Calculations on Sr₃La₃Zn₂RuO₁₂ in Cm with DFT (r2SCAN) yield a mass per unit volume of 6.28 g/cm3. Calculations on In5As11O24 in C2 with r2SCAN+rVV10 yield a mass per unit volume of 5.33 g/cm3, an energy relative to competing phases of 33 meV atom⁻¹ and an E_coh per atom of 4.34 eV per atom. With r2SCAN+rVV10, we obtain for Ca₃BiI₃ in P6₃/mmc a mass per unit volume of 4.41 g/cm3 and an E_coh per atom of 3.37 eV per atom. With B3LYP, we obtain for In8GaSi7O28 in Cm a mass per unit volume of 4.95 g/cm3 and an energy relative to competing phases of 47 meV atom⁻¹. With DFT-PBEsol, we obtain for AuHg₂GaTe₄ in I4̄ a mass per unit volume of 7.650 g/cm3, a nearest-neighbor distance averaged over all atoms of 2.702 Å, a length of lattice vector a of 6.364 Å, a length of lattice vector c of 12.63 Å and a ⟨dNN⟩ (Au site, 4-fold coordination) of 2.696 Å. Calculations on CaNb4VO12 in P1 with r2SCAN+U yield a mass per unit volume of 4.72 g/cm3 and an energy relative to competing phases of 74 meV atom⁻¹. With DFT (r2SCAN), we obtain for Fe₇GaAl₄ in P3̄m1 a mass per unit volume of 6.27 g/cm3. Calculations on SrIr₂As₂ in I4/mmm with DFT (r2SCAN) yield a mass per unit volume of 10.23 g/cm3, an energy relative to competing phases of 29 meV atom⁻¹, an E_coh per atom of 5.05 eV per atom and a total DOS at the Fermi energy of 0.41 per eV per atom. Calculations on BeZnIBr₃ in P1 with HSE06+D3 yield a mass per unit volume of 3.699 g/cm3, a nearest-neighbor distance averaged over all atoms of 2.275 Å, a length of lattice vector a of 5.859 Å, a length of lattice vector b of 6.085 Å, a length of lattice vector c of 6.843 Å and a mean separation ⟨d⟩ between iodine and its 2 closest neighbors of 2.515 Å. With DFT (r2SCAN), we obtain for MnCo₅Ga₂ in I4/mmm a mass per unit volume of 8.74 g/cm3, an energy relative to competing phases of 28 meV atom⁻¹, an E_coh per atom of 4.21 eV per atom and a total DOS at the Fermi energy of 0.27 per eV per atom. With DFT (r2SCAN), we obtain for OsPPo in P21/c a mass per unit volume of 11.85 g/cm3, an energy relative to competing phases of 84 meV atom⁻¹ and an E_coh per atom of 4.76 eV per atom. With r2SCAN+rVV10, we obtain for PbPr₂I₂ in R3̄m a mass per unit volume of 6.36 g/cm3 and an energy relative to competing phases of -42 meV atom⁻¹. With DFT (r2SCAN), we obtain for Ag₄ZnGa₃ in Immm a mass per unit volume of 8.64 g/cm3. Calculations on AlAsO₄ in I4₁md with r2SCAN+rVV10 yield a mass per unit volume of 5.15 g/cm3, an energy relative to competing phases of 12 meV atom⁻¹ and an E_coh per atom of 5.26 eV per atom. As measured, AlAsO4 (trigonal, P3121) has a density of 3.36 g/cm³ (293 K, X-ray density). Calculations on amorphous titanium silicon oxide (Si/(Ti+Si) = 0.33) with r2SCAN+rVV10 (remark: a learned potential made the glass) yield a mass density ρm of 3.297 g/cm3, a modulus of elasticity in tension of 86.689 GPa, an average coordination number of the cations of 4.850, an average bond length of 1.828 Å and a per-atom formation energy of -3.157 eV per atom. With DFT (r2SCAN), we obtain for Mn2NiAl in I-4m2 a mass per unit volume of 6.42 g/cm3. Calculations on Cu₂GaAlS₄ in I4̄ with DFT (r2SCAN) yield a mass per unit volume of 3.96 g/cm3, an energy relative to competing phases of 1 meV atom⁻¹ and an E_coh per atom of 4.09 eV per atom. With DFT (r2SCAN), we obtain for RbLi2Be2F7 in P21/c a mass per unit volume of 2.78 g/cm3. With DFT (r2SCAN), we obtain for Ag₄MoO₄ in I4̄ a mass per unit volume of 6.81 g/cm3, an energy relative to competing phases of 36 meV atom⁻¹ and an E_coh per atom of 4.15 eV per atom. With r2SCAN+rVV10, we obtain for amorphous Ge11Se89 (remark: a learned potential made the glass) a mass density ρm of 4.193 g/cm3, a modulus of elasticity in tension of 11.057 GPa, a mean coordination of 2.220, an average bond length of 2.368 Å and a per-atom formation energy of -0.010 eV per atom. Calculations on Mn₂Pd₄As in P4̄m2 with DFT (r2SCAN) yield a mass per unit volume of 9.09 g/cm3, an energy relative to competing phases of 107 meV atom⁻¹, an E_coh per atom of 4.05 eV per atom and a total DOS at the Fermi energy of 0.47 per eV per atom. With DFT (r2SCAN), we obtain for Ti₂MnRu in P4/mmm a mass per unit volume of 7.47 g/cm3. Calculations on ordered Mg₀.₁₂₅Zn₀.₈₇₅O in P3m1 with DFT (r2SCAN) yield a mass per unit volume of 5.333 g/cm3, a nearest-neighbor distance averaged over all atoms of 1.971 Å, a length of lattice vector a of 6.491 Å, a length of lattice vector c of 5.206 Å and a ⟨dNN⟩ (Mg site, 3-fold coordination) of 1.960 Å. Calculations on amorphous SiBAlOx (Si:B:Al = 55:23:22) with r2SCAN+rVV10 (remark: a learned potential made the glass) yield a mass density ρm of 2.203 g/cm3, a modulus of elasticity in tension of 58.123 GPa, an average coordination number of the cations of 3.804, an average bond length of 1.604 Å and a per-atom formation energy of -2.893 eV per atom. Calculations on Cu₃GaO₆ in P2₁/c with DFT (r2SCAN) yield a mass per unit volume of 6.26 g/cm3, an energy relative to competing phases of 60 meV atom⁻¹ and an E_coh per atom of 4.09 eV per atom. Calculations on Zn₃Ga₃Si₂TaO₁₄ in P321 with DFT (r2SCAN) yield a mass per unit volume of 5.670 g/cm3, a nearest-neighbor distance averaged over all atoms of 1.780 Å, a length of lattice vector a of 7.821 Å, a length of lattice vector c of 4.789 Å and a ⟨dNN⟩ (Zn site, 4-fold coordination) of 2.071 Å. With r2SCAN+rVV10, we obtain for amorphous Si16Se84 (remark: a learned potential made the glass) a mass density ρm of 3.725 g/cm3, a modulus of elasticity in tension of 10.685 GPa, a mean coordination of 2.323, an average bond length of 2.322 Å and a per-atom formation energy of -0.150 eV per atom. Calculations on alpha-Zn₃V₂O₈ with DFT (r2SCAN) yield a mass per unit volume of 4.91 g/cm3, an energy relative to competing phases of 0 meV atom⁻¹ and an E_coh per atom of 4.96 eV per atom. In the lab, Zn3V2O8 (Cmce) shows a density of 5000 kg/m³. With r2SCAN+rVV10, we obtain for SnS in P2₁3 a mass per unit volume of 4.71 g/cm3, an energy relative to competing phases of 52 meV atom⁻¹ and an E_coh per atom of 3.74 eV per atom. Experiment gives SnS (Pnma) a cohesive energy of 682 kJ/mol, or 3.53 eV per atom (heats of formation). Experiment gives SnS (herzenbergite, Pnma) a density of 5.2 g/cm³ (from X-ray cell). With a learned potential, we obtain for amorphous SiYMgOx (Si:Y:Mg = 49:43:8) a ρ_mass of 3.728 g/cm3, a total atom concentration of 74.778 atoms/nm³ and an average coordination number of the cations of 5.229. Calculations on Y₁₅Pt₁₆AuP₁₆ in Fmm2 (NM calculation) with DFT (r2SCAN) yield a mass per unit volume of 9.41 g/cm3, an E_coh per atom of 5.81 eV per atom and a total DOS at the Fermi energy of 0.331 per eV per atom. Calculations on ZnAl2Se2S2 in P-4 with hybrid DFT (HSE06) yield a mass per unit volume of 3.582 g/cm3, a nearest-neighbor distance averaged over all atoms of 2.330 Å, a length of lattice vector a of 5.471 Å, a length of lattice vector c of 10.57 Å and a ⟨dNN⟩ (Zn site, 4-fold coordination) of 2.422 Å.